{"formula": "MnF4", "sg": "I41/a, no. 88", "case": "at T = 300 K", "xc": "r²SCAN+U", "median free path (heat carriers) [nm]": 24, "median speed (heat carriers) [km/s]": 2.2, "median lifetime (heat carriers) [ps]": 8.8}